When Ba2MgIn7 (P-4m2) is calculated with r2SCAN meta-GGA, the density ρ is 6.15 g/cm³.
When Ru3Pd (Cmcm) is calculated with r2SCAN meta-GGA, the density ρ is 12.32 g/cm³, the ΔE vs. competing phases is 179 meV/atom, the atomization energy per atom is 5.57 eV atom⁻¹ and the DOS at the Fermi level is 1.16 per eV per atom.
We ran r2SCAN+rVV10 on Bi2Cr4V3Te6 (P-3m1) and found that its density ρ is 7.27 g/cm³, its ΔE vs. competing phases is 102 meV/atom, its atomization energy per atom is 3.61 eV atom⁻¹ and its DOS at the Fermi level is 0.57 per eV per atom.
When amorphous gallium-germanium-tellurium-selenium (15 at.% Ga, 41 at.% Ge, 22 at.% Te and 22 at.% Se) is calculated with r2SCAN+rVV10 (remark: a learned potential made the glass), the density ρ is 5.210 g/cm³, the E is 40.197 GPa, the mean coordination number ⟨r⟩ is 3.282, the bond length (mean) is 2.559 Å and the formation energy per atom (E_form) is -0.130 eV atom⁻¹.
We ran r2SCAN meta-GGA on CaCu4In (F-43m) (biaxially strained by +1% in the (110) plane) and found that its density ρ is 7.204 g/cm³, its average distance from each atom to its closest neighbor is 2.674 Å, its minimum first-shell coordination distance d_min of In is 2.964 Å, its maximum first-shell bond length around indium is 3.138 Å and its strain component in the direction normal to (110) is -0.805 %.
We ran r2SCAN meta-GGA on Mg2AuAl (P63/mmc) and found that its density ρ is 6.10 g/cm³.
We ran r2SCAN meta-GGA on V5WAl2 (P-4m2) and found that its density ρ is 7.29 g/cm³.
When In4Ga5 (I4/mmm) is calculated with r2SCAN meta-GGA, the density ρ is 6.87 g/cm³.
When Sn4WO11 (P-1) is calculated with r2SCAN meta-GGA, the density ρ is 7.25 g/cm³, the ΔE vs. competing phases is 51 meV/atom and the atomization energy per atom is 5.19 eV atom⁻¹.
We ran r2SCAN+rVV10 on HgTe (P3221) and found that its density ρ is 8.84 g/cm³, its ΔE vs. competing phases is 9 meV/atom and its atomization energy per atom is 1.78 eV atom⁻¹. Experimentally, HgTe (F-43m) has a density of 8.17 g/cm³ and a cohesive energy of 1.6 eV per atom (298 K).
We ran r2SCAN meta-GGA on Ti4NiSi (P4/mcc) and found that its density ρ is 5.05 g/cm³.
We ran a learned potential on a-Al25Si14.7O47.7N12.7 and found that its density ρ is 2.802 g/cm³, its atom density is 83.289 atoms/nm³ and its average cation CN is 4.225.
We ran r2SCAN meta-GGA on Ga4Si (P3m1) and found that its density ρ is 4.72 g/cm³, its atomization energy per atom is 3.04 eV atom⁻¹ and its DOS at the Fermi level is 0.293 per eV per atom.
We ran HSE06 hybrid DFT on CsPbSiO3F (P-6m2) and found that its density ρ is 5.029 g/cm³, its average distance from each atom to its closest neighbor is 2.024 Å, its lattice parameter a is 5.832 Å, its unit-cell parameter c is 4.879 Å and its ⟨d⟩ from the Si site to its 3 NNs is 1.564 Å.
We ran r2SCAN+rVV10 on shandite Co3InSnS2 and found that its density ρ is 7.41 g/cm³, its ΔE vs. competing phases is 14 meV/atom and its atomization energy per atom is 4.25 eV atom⁻¹.
When VMoO5 (P4/n) is calculated with r2SCAN meta-GGA, the density ρ is 4.00 g/cm³, the ΔE vs. competing phases is 2 meV/atom and the atomization energy per atom is 5.82 eV atom⁻¹.
We ran r2SCAN+rVV10 on amorphous germanium-antimony-tellurium (27 at.% Ge, 33 at.% Sb and 40 at.% Te) (remark: a learned potential made the glass) and found that its density ρ is 5.74 g/cm³.
When CsTa8B2Te8 (P422) is calculated with r2SCAN meta-GGA, the density ρ is 8.44 g/cm³, the ΔE vs. competing phases is -15 meV/atom, the atomization energy per atom is 5.61 eV atom⁻¹ and the DOS at the Fermi level is 0.47 per eV per atom.
When amorphous germanium-tellurium-selenium (33 at.% Ge, 31 at.% Te and 36 at.% Se) is calculated with r2SCAN+rVV10 (remark: a learned potential made the glass), the density ρ is 4.792 g/cm³, the E is 18.536 GPa, the mean coordination number ⟨r⟩ is 2.663, the bond length (mean) is 2.509 Å and the formation energy per atom (E_form) is -0.079 eV atom⁻¹.
When Dy3GaS6 (Cmc21) is calculated with r2SCAN meta-GGA, the density ρ is 5.47 g/cm³ and the ΔE vs. competing phases is -11 meV/atom. In experiments on it, the density is 5.58 g/cm³ (orthorhombic, X-ray density).
We ran r2SCAN+rVV10 on spinel CdIn2Se4 and found that its density ρ is 5.92 g/cm³ and its atomization energy per atom is 3.20 eV atom⁻¹. In experiments on CdIn2Se4 (tetragonal pseudocubic, P-42m), the density is 5.54 g/cm³.
We ran r2SCAN+rVV10 on ZnTi5N6 (C2/m) and found that its density ρ is 5.67 g/cm³, its ΔE vs. competing phases is 45 meV/atom, its atomization energy per atom is 6.28 eV atom⁻¹ and its DOS at the Fermi level is 0.35 per eV per atom.
We ran r2SCAN+rVV10 on Cd2TaF6 (P-1) and found that its density ρ is 5.68 g/cm³, its ΔE vs. competing phases is 65 meV/atom and its atomization energy per atom is 4.51 eV atom⁻¹.
When a-Hf29.4Si6.9O45.9N17.8 is calculated with r2SCAN+rVV10 (remark: a learned potential made the glass), the density ρ is 8.551 g/cm³, the E is 157.671 GPa, the mean coordination of the cations is 5.755, the bond length (mean) is 2.066 Å and the formation energy per atom (E_form) is -2.977 eV atom⁻¹.
We ran r2SCAN+U on Ba7PbW16O48 (C2/m) and found that its density ρ is 7.25 g/cm³ and its ΔE vs. competing phases is 69 meV/atom.
We ran r2SCAN+rVV10 on Pb3O2Se (Cmcm) and found that its density ρ is 8.58 g/cm³, its ΔE vs. competing phases is 62 meV/atom and its atomization energy per atom is 3.96 eV atom⁻¹.
When YPt5Al (P4/mmm) is calculated with r2SCAN meta-GGA, the density ρ is 15.37 g/cm³, the ΔE vs. competing phases is 65 meV/atom, the atomization energy per atom is 6.09 eV atom⁻¹ and the DOS at the Fermi level is 0.53 per eV per atom.
We ran HSE06 hybrid DFT on PbSb2O6-type CaSb2O6 (P-31m) and found that its density ρ is 5.200 g/cm³, its average distance from each atom to its closest neighbor is 2.037 Å, its lattice parameter a is 5.253 Å, its unit-cell parameter c is 5.072 Å and its Sb–neighbour distance averaged over the 6 closest atoms is 1.989 Å. In the lab, it shows a = 5.23, c = 5.02 Å (PbSb2O6 type).
When antiperovskite Mn3NiN (Pm-3m) is calculated with r2SCAN meta-GGA, the density ρ is 6.75 g/cm³, the ΔE vs. competing phases is 53 meV/atom, the atomization energy per atom is 4.19 eV atom⁻¹ and the DOS at the Fermi level is 0.56 per eV per atom.
We ran r2SCAN+rVV10 on amorphous Si89Al11 oxynitride with 66% N (remark: a learned potential made the glass) and found that its density ρ is 2.844 g/cm³, its E is 182.089 GPa, its mean coordination of the cations is 3.996, its bond length (mean) is 1.726 Å and its formation energy per atom (E_form) is -1.627 eV atom⁻¹.
We ran r2SCAN meta-GGA on TaFeGe (F-43m) and found that its density ρ is 10.86 g/cm³, its ΔE vs. competing phases is 145 meV/atom, its atomization energy per atom is 5.63 eV atom⁻¹ and its DOS at the Fermi level is 0.31 per eV per atom.
We ran r2SCAN meta-GGA on Zr5C4N (R-3m) and found that its density ρ is 6.67 g/cm³, its ΔE vs. competing phases is 10 meV/atom, its atomization energy per atom is 7.59 eV atom⁻¹ and its DOS at the Fermi level is 0.16 per eV per atom.